Calculated properties

With r²SCAN, we obtain for LiSrNd3TiO8 in Cm a cell volume V (28 atoms) of 364.0 Å³.

With r²SCAN, we obtain for EuGdAlO4 in I4mm a unit-cell volume (Z = 2) of 166.7 Å³ and a volume per atom of 11.91 Å³.

Calculations on LuCuNBr in P3m1 with GGA-PBEsol yield a volume of the unit cell of 70.82 Å³ and a number of atoms in the cell of 4.

With r²SCAN, we obtain for LuSH in P63/mmc a unit cell volume of 84.54 Å³ and a number of atoms in the cell of 6.

With SevenNet-l3i5 (machine-learned potential), we obtain for YGaO3 in C2/m a unit-cell volume of 275.5 Å³ and a number of atoms in the cell of 20.

With HISS, we obtain for ZrPtCoAl in F-43m (remark: not the ground state) a unit cell volume (Z = 4) of 250.4 Å³ and a volume per atom of 15.65 Å³.

With PBE+D3(BJ), we obtain for WMoS4 in Cm a unit cell volume of 414.5 Å³ and a number of formula units Z of 4.

Calculations on BaMg2Cu2 in I4/mmm with HSE yield a unit cell volume (10 atoms) of 245.3 Å³.

Calculations on MgSc2Hf in P4/mmm with MS1 yield a volume of the unit cell (4 atoms) of 93.95 Å³ and a volume per atom of 23.49 Å³.

With r²SCAN, we obtain for hexagonal palladium silicide a unit cell volume of 127.0 Å³ and a number of formula units Z of 3.

With GGA-PBE, we obtain for Sr2OS in R-3m a conventional cell volume (hexagonal axes, 12 atoms) of 269.7 Å³.

With SevenNet-l3i5 (machine-learned potential), we obtain for Na2Zn2AsP in P-4m2 a volume of the unit cell (6 atoms) of 122.3 Å³ and a volume per atom of 20.39 Å³.

With r²SCAN, we obtain for ilmenite-type ZnSiO3 in R-3 a volume of the conventional unit cell (hexagonal axes, Z = 6) of 268.9 Å³.

With r²SCAN, we obtain for barium titanium selenide in Cmc21 a unit cell volume (20 atoms) of 528.0 Å³.

With r²SCAN, we obtain for NpAu2Si2 in I4/mmm a unit-cell volume of 188.1 Å³ and a number of atoms in the cell of 10.

With r²SCAN, we obtain for HfFeRuAl in F-43m a cell volume (Z = 4) of 235.8 Å³.